Simulation summary

Crystal, Symmetry, Theory, Remark, Result
cubic double perovskite BiBaO3, -, DFT-r2SCAN, has imaginary modes, most imaginary phonon frequency -130 cm-1
GaBaF5, C2/c, DFT-r2SCAN, has imaginary modes, most imaginary phonon frequency -30 cm-1; highest phonon frequency 644 cm-1; highest longitudinal phonon frequency at gamma 644 cm-1